r2SCAN+rVV10 gives Sb$_2$TeSe$_2$ (R$\bar{3}$m) a volume of the unit cell (hexagonal axes, Z = 3) of 434.1 Å³ and a volume per atom of 28.94 Å³.
SG4 predicts that CrSi2-type Al$_2$W has a unit cell volume of 136.2 Å³, a number of formula units Z of 3 and a volume per atom of 15.13 Å³.
HSE predicts that NbLi$_2$NaO$_4$ (Pnma) has a unit cell volume (32 atoms) of 404.8 Å³.
vdW-DF2 gives PtCo$_6$Rh (P$\bar{6}$m2) a unit cell volume (8 atoms) of 103.6 Å³.
r²SCAN predicts that Cu$_2$PdNi (Pmmn) has a conventional cell volume (8 atoms) of 97.52 Å³ and a volume per atom of 12.19 Å³.
PBEsol+D3(BJ) gives In$_3$GaN$_4$ (P$\bar{4}$3m) a volume of the conventional unit cell of 113.6 Å³, a number of atoms in the cell of 8 and a volume per atom of 14.21 Å³.
GGA-PBEsol predicts that IrCr$_3$N (Pm$\bar{3}$m) has a unit cell volume (5 atoms) of 53.60 Å³ and a volume per atom of 10.72 Å³.
r²SCAN predicts that GaInAu$_2$Sr (P4/nmm) has a unit-cell volume of 233.1 Å³ and a number of atoms in the cell of 10.
PET-OMat-S (machine-learned potential) gives Cu$_5$Ni (C2/m) a conventional cell volume (12 atoms) of 138.9 Å³ and a volume per atom of 11.57 Å³.
r²SCAN predicts that Ni$_4$NaH$_8$ (C2/m) has a unit cell volume (Z = 2) of 244.9 Å³.
r²SCAN gives Dy2FeCo3 (R-3m) a volume of the unit cell (hexagonal axes, 18 atoms) of 278.1 Å³.
GGA-PBE gives NiCo$_2$Si$_6$ (Immm) a unit cell volume of 232.8 Å³ and a number of atoms in the cell of 18.
r²SCAN gives Fe$_3$NbTi$_2$ (P4/mmm) a cell volume (Z = 1) of 83.40 Å³.
r²SCAN predicts that Nb$_4$Si$_2$BC (P312) has a unit-cell volume (24 atoms) of 340.1 Å³.
r2SCAN+rVV10 gives Sn$_2$Mn (I4/mcm) a cell volume V (12 atoms) of 247.7 Å³.
GGA-PBEsol predicts that Sn$_4$CuAgNi$_2$ (P2/m) has a cell volume V (Z = 1) of 147.3 Å³.
EAM (force field) gives NiCoFe$_2$ (Pmmm) a conventional cell volume of 45.47 Å³ and a number of atoms in the cell of 4.
GGA-PBE gives Mo$_5$W$_2$ (C2/m) a cell volume V (14 atoms) of 222.8 Å³ and a volume per atom of 15.91 Å³.
HSE predicts that Sn$_4$Si$_3$Ge (P3m1) has a cell volume of 218.7 Å³ and a number of formula units Z of 1.
r2SCAN-L gives AlCr$_4$ (C2/m) a unit cell volume of 117.5 Å³ and a number of atoms in the cell of 10.
r2SCAN+rVV10 predicts that NiSr$_2$NaCl$_3$ (P4/mmm) has a conventional cell volume (Z = 1) of 195.0 Å³.
PET-OMat-S+D3(BJ) (machine-learned potential) gives AlAuS$_2$ (Ibam) a unit cell volume (Z = 4) of 333.6 Å³ and a volume per atom of 20.85 Å³.
SevenNet-l3i5+D3(BJ) (machine-learned potential) gives AlInAs$_2$ (Pmn2$_1$) a unit cell volume of 204.0 Å³, a number of formula units Z of 2 and a volume per atom of 25.50 Å³.
r²SCAN gives SrY2Te2Br4 (C2/m) a conventional cell volume of 678.2 Å³ and a number of atoms in the cell of 18.
PET-OMat-S+D3(BJ) (machine-learned potential) predicts that Ga3AsSb2 (I-4m2) has a unit cell volume (12 atoms) of 321.5 Å³.
PET-OMAD-S (machine-learned potential) predicts that Cd$_2$Na$_2$AsP (P$\bar{4}$m2) has a unit cell volume of 133.1 Å³, a number of atoms in the cell of 6 and a volume per atom of 22.19 Å³.
MACE-MPA-0 (machine-learned potential) predicts that MoPSb (Cmc21) has a conventional cell volume (12 atoms) of 212.6 Å³.
HSE gives Zr3BC3 (P4/mmm) a unit cell volume (7 atoms) of 85.54 Å³.
r²SCAN gives FeMnCuTe$_4$ (P4$_1$22) a unit cell volume of 698.3 Å³, a number of formula units Z of 4 and a volume per atom of 24.94 Å³.
GGA-PBE gives tetragonal Ru$_2$Si$_3$ a unit cell volume of 282.7 Å³ and a number of formula units Z of 4.
PET-OMAD-S (machine-learned potential) predicts that W$_2$LuLaO$_8$ (C2) has a volume of the conventional unit cell (Z = 2) of 311.0 Å³ and a volume per atom of 12.96 Å³.
rev-vdW-DF2 predicts that SnPbO$_2$ (Pmmn) has a unit cell volume (Z = 2) of 170.1 Å³.